Computed values

Crystal, Symmetry, Functional, Result
BaSr2WN4, Pbca, r²SCAN, volume of the conventional unit cell 1234 Å³; number of atoms in the cell 64
tetragonal Mg4Ta2Pd3Pt3, "P4/mmm, No. 123", rev-vdW-DF2, volume of the conventional unit cell (12 atoms) 189.8 Å³; volume per atom 15.81 Å³
tetragonal Ru2VO6, "P42/mnm, No. 136", GGA-PBEsol, volume of the conventional unit cell 180.2 Å³; number of atoms in the cell 18; volume per atom 10.01 Å³
cubic MgMo5Te8, "F-43m, No. 216", AM05, volume of the conventional unit cell (56 atoms) 1456 Å³
L12 Ni3Pt, Pm-3m, GGA-PBE, volume of the conventional unit cell 48.80 Å³; number of formula units Z 1
monoclinic Zr4AsTe5, "C2/m, No. 12", r²SCAN, volume of the conventional unit cell 555.2 Å³; number of atoms in the cell 20
tetragonal KAlTe2, "I4/mcm, No. 140", SG4, volume of the conventional unit cell (Z = 4) 493.9 Å³
orthorhombic SrAuZn2Si, "Fmm2, No. 42", GGA-PBEsol, volume of the conventional unit cell (Z = 4) 388.0 Å³; volume per atom 19.40 Å³
orthorhombic PbZr3Si4O16, "C222, No. 21", r2SCAN+rVV10, volume of the conventional unit cell 529.9 Å³; number of atoms in the cell 48
monoclinic Bi4Te5, "C2/m, No. 12", r2SCAN+rVV10, volume of the conventional unit cell (90 atoms) 3137 Å³; volume per atom 34.86 Å³
tetragonal KCuNiF6, "P42/mmc, No. 131", r2SCAN+U, volume of the conventional unit cell (Z = 2) 233.1 Å³
orthorhombic NaAuPb, "Fmmm, No. 69", PET-OMAD-S (machine-learned potential), volume of the conventional unit cell 580.4 Å³; number of formula units Z 8; volume per atom 24.18 Å³
triclinic Sn3TeSeS2, "P-1, No. 2", PET-OMat-S (machine-learned potential), volume of the conventional unit cell 412.8 Å³; number of formula units Z 2; volume per atom 29.48 Å³
trigonal BaRhO6Br, "P312, No. 149", GGA-PBEsol, volume of the conventional unit cell (9 atoms) 130.3 Å³; volume per atom 14.48 Å³
Li2Mn2O3, I4/mmm, r²SCAN, volume of the conventional unit cell (Z = 2) 132.3 Å³
Ir4CuNi3, Pmm2, MACE-MPA-0 (machine-learned potential), volume of the conventional unit cell (8 atoms) 103.8 Å³; volume per atom 12.98 Å³
LiTi2Mo, Fm-3m, r²SCAN, volume of the conventional unit cell (16 atoms) 247.2 Å³
tetragonal Mg3Cd2ZnTe6, "P-4m2, No. 115", GGA-PBEsol, volume of the conventional unit cell 390.4 Å³; number of atoms in the cell 12
orthorhombic GeS, "Pnma, No. 62", optB86b-vdW, volume of the conventional unit cell 169.2 Å³; number of formula units Z 4
wurtzite BeS, P63mc, r²SCAN, volume of the conventional unit cell 57.84 Å³; number of formula units Z 2
trigonal GeSi3, "P3m1, No. 156", GGA-PBEsol, volume of the conventional unit cell 82.47 Å³; number of formula units Z 1
tetragonal Ba2Cu4GaGe3, "P-4m2, No. 115", r²SCAN, volume of the conventional unit cell 200.3 Å³; number of formula units Z 1; volume per atom 20.03 Å³
monoclinic ordered In0.5Ga0.5As, "Cm, No. 8", GGA-PBE, volume of the conventional unit cell (16 atoms) 425.2 Å³
tetragonal CsRbCa2AsSb, "P4mm, No. 99", r²SCAN, volume of the conventional unit cell 235.9 Å³; number of formula units Z 1
trigonal CaZn2As2, "P-3m1, No. 164", r2SCAN+rVV10, volume of the conventional unit cell (Z = 1) 102.7 Å³; volume per atom 20.54 Å³
Cs3PO4, I-42m, r²SCAN, volume of the conventional unit cell (16 atoms) 366.7 Å³; volume per atom 22.92 Å³
rhombohedral Ti3WCo8, "R3m, No. 160", PET-OMat-S (machine-learned potential), "volume of the conventional unit cell (hexagonal axes, Z = 3) 436.9 Å³"
hexagonal V4SnB2Se, "P-6m2, No. 187", r²SCAN, volume of the conventional unit cell (8 atoms) 105.7 Å³
tetragonal Pb2HgSeTe2, "I4mm, No. 107", GGA-PBE, volume of the conventional unit cell (12 atoms) 383.9 Å³
PbI2, P-3m1, HSE06+D3, volume of the conventional unit cell 120.5 Å³; number of atoms in the cell 3; volume per atom 40.18 Å³
CdIn2Se4, I-42m, r2SCAN+rVV10, volume of the conventional unit cell (14 atoms) 397.5 Å³
TlCa2MnCl8, P2/m, r2SCAN+U+rVV10, volume of the conventional unit cell (Z = 1) 317.5 Å³; volume per atom 26.46 Å³